DFT results

Formula & Space group & Case & Method & Remark & Result \\
\hline
ZnSnAsP & R3m & electrons & HSE06 with spin–orbit coupling & - & Seebeck coefficient at 900 K (doping 1e+18 per cm³) -368 μV/K; Seebeck coefficient at 900 K (doping 1e+19 per cm³) -298 μV/K; Seebeck coefficient at 900 K (doping 1e+20 per cm³) -179 μV/K \\
defect chalcopyrite HgGa2Te4 & I-4 & electrons & HSE06 with spin–orbit coupling & - & Seebeck coefficient at 900 K (doping 1e+18 per cm³) -560 μV/K; Seebeck coefficient at 900 K (doping 1e+19 per cm³) -364 μV/K; Seebeck coefficient at 900 K (doping 1e+20 per cm³) -187 μV/K; Seebeck coefficient at 900 K (doping 1e+21 per cm³) -72 μV/K \\
Rb3Co(CN)6 & P21/c & electrons & HSE06 with spin–orbit coupling & The electrons are so heavy that they may hop rather than move in bands, which the calculation assumes & Seebeck coefficient at 900 K (doping 1e+18 per cm³) -844 μV/K; Seebeck coefficient at 900 K (doping 1e+19 per cm³) -647 μV/K; Seebeck coefficient at 900 K (doping 1e+20 per cm³) -449 μV/K; Seebeck coefficient at 900 K (doping 1e+21 per cm³) -253 μV/K \\
Ge2SeS & R3m & holes & HSE06 with spin–orbit coupling & - & Seebeck coefficient at 900 K (doping 1e+18 per cm³) 37 μV/K; Seebeck coefficient at 900 K (doping 1e+19 per cm³) 339 μV/K; Seebeck coefficient at 900 K (doping 1e+20 per cm³) 195 μV/K; Seebeck coefficient at 900 K (doping 1e+21 per cm³) 56 μV/K \\
AgGaGeSe$_4$ & I$\bar{4}$ & electrons in the conduction band & HSE06 with spin–orbit coupling & - & Seebeck coefficient at 900 K (doping 1e+18 per cm³) -534 μV/K; Seebeck coefficient at 900 K (doping 1e+19 per cm³) -344 μV/K; Seebeck coefficient at 900 K (doping 1e+20 per cm³) -200 μV/K; Seebeck coefficient at 900 K (doping 1e+21 per cm³) -112 μV/K \\
double perovskite barium calcium tungsten oxide & Fm$\bar{3}$m & positive charge carriers (holes) & HSE06 with spin–orbit coupling & - & Seebeck coefficient at 900 K (doping 1e+18 per cm³) 855 μV/K; Seebeck coefficient at 900 K (doping 1e+19 per cm³) 656 μV/K; Seebeck coefficient at 900 K (doping 1e+20 per cm³) 458 μV/K; Seebeck coefficient at 900 K (doping 1e+21 per cm³) 259 μV/K \\
SrSn(PO4)2 & C2/c & holes & r2SCAN with spin–orbit coupling & - & Seebeck coefficient at 900 K (doping 1e+18 per cm³) 782 μV/K; Seebeck coefficient at 900 K (doping 1e+19 per cm³) 584 μV/K; Seebeck coefficient at 900 K (doping 1e+20 per cm³) 386 μV/K; Seebeck coefficient at 900 K (doping 1e+21 per cm³) 196 μV/K \\
Se$_4$Te & Cc & positive charge carriers (holes) & r2SCAN with spin–orbit coupling & The undoped crystal's own electrons and holes change the coefficient by 10 μV/K or more up to 10¹⁸ per cm³ at 600 K and up to 10¹⁹ at 900 K, and the second set's often at heavier doping and lower temperature too. Those values hang on the gap, and on giving electrons and holes the same relaxation time. r2SCAN usually makes a gap too narrow. HSE06 gives these bands a gap of 1.09 eV & Seebeck coefficient at 900 K (doping 1e+18 per cm³) 216 μV/K; Seebeck coefficient at 900 K (doping 1e+19 per cm³) 389 μV/K; Seebeck coefficient at 900 K (doping 1e+20 per cm³) 271 μV/K; Seebeck coefficient at 900 K (doping 1e+21 per cm³) 83 μV/K \\
Ag$_3$InO$_8$P$_2$ & C2/m & electrons in the conduction band & HSE06 with spin–orbit coupling & - & Seebeck coefficient at 900 K (doping 1e+18 per cm³) -531 μV/K; Seebeck coefficient at 900 K (doping 1e+19 per cm³) -334 μV/K; Seebeck coefficient at 900 K (doping 1e+20 per cm³) -153 μV/K \\
Hg$_2$MgTe$_3$ & Cc & electrons in the conduction band & r2SCAN with spin–orbit coupling & The undoped crystal's own electrons and holes change the coefficient by 10 μV/K or more up to 10¹⁸ per cm³ at 900 K, and the second set's often at heavier doping and lower temperature too. Those values hang on the gap, and on giving electrons and holes the same relaxation time. r2SCAN usually makes a gap too narrow. HSE06 gives these bands a gap of 0.77 eV & Seebeck coefficient at 900 K (doping 1e+18 per cm³) -228 μV/K; Seebeck coefficient at 900 K (doping 1e+19 per cm³) -147 μV/K \\
langasite-type Ge$_2$La$_3$O$_{14}$SbZn$_3$ & - & positive charge carriers (holes) & r2SCAN with spin–orbit coupling & The holes are so heavy that they may hop rather than move in bands, which the calculation assumes & Seebeck coefficient at 900 K (doping 1e+18 per cm³) 835 μV/K; Seebeck coefficient at 900 K (doping 1e+19 per cm³) 637 μV/K; Seebeck coefficient at 900 K (doping 1e+20 per cm³) 439 μV/K; Seebeck coefficient at 900 K (doping 1e+21 per cm³) 241 μV/K \\
CdKN$_3$O$_6$ & R3 & positive charge carriers (holes) & r2SCAN with spin–orbit coupling & - & Seebeck coefficient at 900 K (doping 1e+18 per cm³) 803 μV/K; Seebeck coefficient at 900 K (doping 1e+19 per cm³) 605 μV/K; Seebeck coefficient at 900 K (doping 1e+20 per cm³) 406 μV/K; Seebeck coefficient at 900 K (doping 1e+21 per cm³) 207 μV/K \\
FLaTe & P6$_3$/mmc & positive charge carriers (holes) & r2SCAN with spin–orbit coupling & The undoped crystal's own electrons and holes change the coefficient by 10 μV/K or more up to 10¹⁸ per cm³ at 900 K, and the second set's often at heavier doping and lower temperature too. Those values hang on the gap, and on giving electrons and holes the same relaxation time. r2SCAN usually makes a gap too narrow. HSE06 gives these bands a gap of 1.36 eV & Seebeck coefficient at 900 K (doping 1e+18 per cm³) 580 μV/K; Seebeck coefficient at 900 K (doping 1e+19 per cm³) 397 μV/K; Seebeck coefficient at 900 K (doping 1e+20 per cm³) 221 μV/K; Seebeck coefficient at 900 K (doping 1e+21 per cm³) 105 μV/K \\
Na$_2$O$_3$Pt & Fddd & electrons in the conduction band & HSE06 with spin–orbit coupling & - & Seebeck coefficient at 900 K (doping 1e+18 per cm³) -756 μV/K; Seebeck coefficient at 900 K (doping 1e+19 per cm³) -558 μV/K; Seebeck coefficient at 900 K (doping 1e+20 per cm³) -360 μV/K; Seebeck coefficient at 900 K (doping 1e+21 per cm³) -166 μV/K \\
Zn(dca)2 & Pnma & electrons in the conduction band & r2SCAN with spin–orbit coupling & - & Seebeck coefficient at 900 K (doping 1e+18 per cm³) -778 μV/K; Seebeck coefficient at 900 K (doping 1e+19 per cm³) -580 μV/K; Seebeck coefficient at 900 K (doping 1e+20 per cm³) -382 μV/K; Seebeck coefficient at 900 K (doping 1e+21 per cm³) -189 μV/K \\
barium rhenium hydride & P6$_3$/mmc & electrons in the conduction band & r2SCAN with spin–orbit coupling & - & Seebeck coefficient at 900 K (doping 1e+18 per cm³) -709 μV/K; Seebeck coefficient at 900 K (doping 1e+19 per cm³) -511 μV/K; Seebeck coefficient at 900 K (doping 1e+20 per cm³) -317 μV/K; Seebeck coefficient at 900 K (doping 1e+21 per cm³) -147 μV/K \\